- non-crystalline Si0.3333O0.6667, Cr on the Si site: HSE06 (remark: this method missed its lab check; a learned potential made the glass; HSE06 spreads holes too much in silica) standard deviation over sites of the vertical charge transition level above the VBM, charge +2 to +1 0.15 eV, standard deviation over sites of the vertical charge transition level above the VBM, charge +1 to 0 0.09 eV, standard deviation over sites of the vertical charge transition level above the VBM, charge 0 to +1 0.08 eV, standard deviation over sites of the vertical charge transition level above the VBM, charge 0 to -1 0.20 eV, standard deviation over sites of the vertical charge transition level above the VBM, charge -1 to 0 0.16 eV, standard deviation over sites of the vertical charge transition level above the VBM, charge -2 to -1 0.43 eV
- non-crystalline Al0.25Hf0.125O0.625, F on the O site: HSE06 (remark: this method missed its lab check; a learned potential made the glass; only 3 of 6 sites gave a value) standard deviation over sites of the vertical charge transition level above the VBM, charge 0 to +1 1.16 eV
- non-crystalline La0.4O0.6, As on the La site: HSE06 (remark: this method missed its lab check; a learned potential made the glass; often inside a band) standard deviation over sites of the vertical charge transition level above the VBM, charge 0 to +1 0.03 eV